DFT results

According to DFT (r2SCAN), BeCd4SeTe4 (space group Imm2) has a hole mass (harmonic mean over directions) of 0.244 m_e. According to r2SCAN+rVV10, Ti2CCl2/1L-phosphorene has a unrelaxed work of separation of 0.260 J/m², a spacing of 3.446 Å, a work function of the contact of 4.654 eV and a change of vacuum level on adding the sheet of 0.087 eV. According to r2SCAN+U, Mn3SiS2F6 (space group C2) has a mean Bader basin volume (Mn) of 12.5 Å³, a mean Bader basin volume (Si) of 2.3 Å³, a mean Bader basin volume (S) of 27.7 Å³ and a mean Bader basin volume (F) of 12.5 Å³. At the PET-OMat-S (machine-learned potential) level, AlBAs2 (space group P-4m2) shows a volume of 18.5 Å³ per atom. According to r2SCAN+rVV10 with HSE06 band edges, cubic GaN (100) covered by sodalite-type Ca4Al6O13 (100) has a valence offset (film less substrate) of -2.21 eV and a conduction offset (film less substrate) of 0.38 eV. At the DFT-PBEsol level, RbCdInCl6 (space group P312) shows a lowest optical phonon at the zone centre (negative if imaginary) of 46.09 cm⁻¹. According to hybrid DFT (HSE06), ordered Sn0.5Ge0.25Si0.25 (space group P21/m) has a calculated band gap of 0.59 eV. According to DFT (r2SCAN), Ta2Nb3B6 (space group Cmmm) (remark: metallic, and in good metals electrons carry most of the heat) has a bulk over shear modulus of 1.32, a longitudinal sound speed of 7.67 km/s, a transverse sound speed of 4.71 km/s, a mean sound speed of 5.20 km/s, a Debye temperature of 701 K and a minimum lattice thermal conductivity of 2.0 W/(m K). According to DFT (r2SCAN), Ba3Pd4Sn2 (space group C2/m) has a field gradient Vzz (Sn) of 6.04 ×10²¹ V/m² and a field gradient's asymmetry (Sn) of 0.93. According to r2SCAN+U, Y2Cr2O7 (space group C2/m) has a field gradient Vzz (Y) of 6.50 ×10²¹ V/m², a field gradient's asymmetry (Y) of 0.77, a field gradient Vzz (Cr) of -0.76 ×10²¹ V/m², a field gradient's asymmetry (Cr) of 0.97, a quadrupole coupling size (Cr) of 2.77 MHz and a highest NQR line (Cr) of 1.59 MHz. According to r2SCAN+rVV10 and r2SCAN, BaCuScTeSe2 (space group Cmcm) has a strongest infrared line of 139 cm-1, a strongest infrared line's intensity of 761 km/mol, a total infrared intensity of 1993 km/mol and a highest polar longitudinal frequency of 255 cm-1. At the hybrid DFT (HSE06) level, the (10-10) face of calcium-intercalated graphite (CaC6) (6.2 Å slab) (remark: doubtful) shows a density of states within about 0.2 eV of the Fermi level of 0.175 states/eV per atom. According to r2SCAN+rVV10, Sr2ZnAs2 (space group P-6m2) has a volume of 27.2 Å³ per atom. At the DFT (r2SCAN) level, Ba2Zn6Si3 (space group P-62m) shows a unscreened plasma energy of free electrons of 2.70 eV, a least unscreened plasma energy over polarisations of 1.89 eV, a lowest plasmon of 11.80 eV, an interband onset of 0.40 eV, a sunlight absorbed by an opaque piece of 50 % and a daylight through a 10 nm film of 16 %. At the DFT (r2SCAN) level, SrRhAl6 (space group P4/mmm) shows a width of hyperbolic range of 0.00 eV and a mean interband ε2 from 800 to 2500 nm of 33. According to r2SCAN+SOC, KCrW2O8 (space group P-3m1) has an orbital moments (spins along [0.50 1 0.02], Cr) of -0.044 μB. At the DFT (r2SCAN) level, Ca2HfRuO6 (space group P21/c) shows a plasma frequency of 0.42 eV, a rms Fermi velocity of 1.10 ×10⁵ m/s, a resistivity times mean free path of 352 ×10⁻¹⁶ Ω m², a lowest plasma frequency of 0.39 eV, a highest plasma frequency of 0.46 eV and a resistivity times mean free path along best axis of 290 ×10⁻¹⁶ Ω m². At the hybrid DFT (HSE06) level, Ca4PdO6 (01-12) (space group R-3c) (outermost layer half a plane of Ca, subsurface O, from the bulk band edges) shows a surface ionization energy of 4.34 eV. At the DFT (r2SCAN) level, Cu9Zn7Ga2 (11-22) (space group P-31m) shows a surface energy of 1.23 J/m². According to DFT (r2SCAN), Si3C (space group P3m1) (at 5 GPa) has a lattice constant a of 3.346 Å, a lattice constant c of 5.833 Å, a density of 2.827 g/cm³, a mean distance to the nearest neighbour of 2.004 Å, a shortest distance from Si to its first shell of neighbours of 1.900 Å and a longest distance from Si to its first shell of neighbours of 2.321 Å. According to r2SCAN+rVV10, the (010) surface of AgAlTeSe (space group Cc) (ending in AgTe over AlSe) has a surface energy of 0.46 J/m². At the r2SCAN+rVV10 level, two-layer RuOCl2 (remark: this method failed a lab check: normal stiffness) shows a normal stiffness of 50.9 GPa/nm. At the hybrid DFT (HSE06) level, a random alloy of Mg0.622Zn0.378Se (space group F-43m) shows a calculated band gap of 3.12 eV. At the TPSS level, W4Te7Se (space group Cm) (remark: doubtful) shows a hole mass (harmonic mean over directions) of 1.400 m_e.